When IrRh2NiAl4 intermetallic (R-3m) is calculated with r²SCAN, the cell volume (hexagonal axes) is 311.8 Å³ and the number of formula units Z is 3. We ran r²SCAN on Sr2Pt4Zn5 intermetallic (Fmmm) and found that its cell volume V is 856.7 Å³ and its number of formula units Z is 4. When Cu5Ag intermetallic (P-6m2) is calculated with vdW-DF-cx, the unit cell volume (Z = 1) is 75.26 Å³ and the volume per atom is 12.54 Å³. We ran DFT-LDA on RuCu3Ga5 intermetallic (I-4m2) and found that its unit cell volume (18 atoms) is 269.3 Å³. We ran r²SCAN on SrCaTi2O6 (Imm2) and found that its unit cell volume is 231.7 Å³, its number of atoms in the cell is 20 and its volume per atom is 11.58 Å³. When potassium barium scandium fluoride (KBaScF6) (P3m1) is calculated with r²SCAN, the conventional cell volume (Z = 1) is 134.1 Å³ and the volume per atom is 14.90 Å³. When Sb2AlP2As (Cm) is calculated with MACE-MPA-0+D3(BJ) (machine-learned potential) (remark: doubtful: it relaxed to a cell whose proportions differ from the given one's by over 8%), the cell volume V is 630.7 Å³, the number of atoms in the cell is 24 and the volume per atom is 26.28 Å³. When rock-salt ThP is calculated with r2SCAN+rVV10, the cell volume V (8 atoms) is 200.5 Å³ and the volume per atom is 25.06 Å³. We ran GGA-PBE on Nd4Co3Ga16 intermetallic (P4/mmm) and found that its unit cell volume (Z = 1) is 425.3 Å³. When hexagonal diamond Si (P63/mmc) is calculated with DFT-LDA, the unit cell volume is 78.21 Å³ and the number of atoms in the cell is 4. When hafnium niobium nitride (HfNb7N8) (P2/m) is calculated with GGA-PBEsol, the unit cell volume is 169.9 Å³, the number of atoms in the cell is 16 and the volume per atom is 10.62 Å³. When copper ruthenium oxide (Cu2RuO3) (P-1) is calculated with r²SCAN, the volume of the conventional unit cell is 272.9 Å³ and the number of atoms in the cell is 24. When Mg2Cu intermetallic (Fddd) is calculated with revTPSS, the unit cell volume (48 atoms) is 849.1 Å³. When HfSiO4 (P-421m) is calculated with r2SCAN+SOC, the unit-cell volume is 120.6 Å³ and the number of atoms in the cell is 12. When cesium calcium chloride (Cs2CaCl4) (I4/mmm) is calculated with GGA-PBEsol, the volume of the conventional unit cell (14 atoms) is 483.2 Å³ and the volume per atom is 34.51 Å³. When Sr2OI2 (Ibam) is calculated with WC, the volume of the unit cell (Z = 4) is 614.0 Å³. We ran r²SCAN on Ni2PdZn3 intermetallic (P4/mmm) and found that its cell volume V (6 atoms) is 74.22 Å³. We ran r²SCAN on CuSbF6 (R-3) and found that its cell volume (hexagonal axes, 24 atoms) is 356.6 Å³. We ran HSE on CoIn2 intermetallic (P4/mmm) and found that its conventional cell volume (Z = 1) is 57.00 Å³ and its volume per atom is 19.00 Å³. When gold tungsten selenide (AuW7Se16) (Cm) is calculated with r2SCAN+rVV10, the cell volume is 1022 Å³ and the number of atoms in the cell is 48. We ran r²SCAN on TiV2Mo9 intermetallic (Immm) and found that its volume of the conventional unit cell (24 atoms) is 364.4 Å³. We ran GGA-PBEsol on zinc zirconium oxide (Zn2ZrO4) (Pbam) and found that its volume of the conventional unit cell is 164.2 Å³ and its number of atoms in the cell is 14. We ran HSE on strontium oxide (SrO2) (C2/c) and found that its volume of the conventional unit cell (12 atoms) is 176.6 Å³. When InAl7N5P3 (Pm) is calculated with HSEsol, the cell volume V is 224.5 Å³, the number of atoms in the cell is 16 and the volume per atom is 14.03 Å³. When Au2SrSnO4 (P-3m1) is calculated with GGA-PBE, the volume of the unit cell is 144.3 Å³ and the number of atoms in the cell is 8. We ran r²SCAN on zirconium carbide (ZrC) (P63/mmc) and found that its unit cell volume (4 atoms) is 55.16 Å³ and its volume per atom is 13.79 Å³. When strontium calcium thallium nitride (Sr3CaTl2N2) (Amm2) is calculated with rev-vdW-DF2, the cell volume (16 atoms) is 401.0 Å³ and the volume per atom is 25.06 Å³. When AlN (P63/mmc) is calculated with GGA-PBEsol, the unit cell volume (Z = 2) is 33.91 Å³ and the volume per atom is 8.477 Å³. We ran r2SCAN+D3 on matlockite-type SrClF and found that its cell volume is 116.9 Å³ and its number of formula units Z is 2. We ran r²SCAN on Sc3SiS2 (P-3m1) and found that its unit cell volume (6 atoms) is 112.5 Å³ and its volume per atom is 18.75 Å³. We ran r²SCAN on gallium uranium oxide (Ga2UO6) (P-31m) and found that its cell volume (9 atoms) is 100.4 Å³. When Au3Sn (Fm-3m) is calculated with GGA-PBEsol, the conventional cell volume is 299.4 Å³ and the number of formula units Z is 4.